First-principles data

With ensemble Monte Carlo (on r2SCAN's valleys corrected by HSE06), we obtain for famatinite-type In₀.₂₅Ga₀.₇₅P an electron drift velocity under an applied field of 100 kV/cm of 0.94 10⁷ cm/s.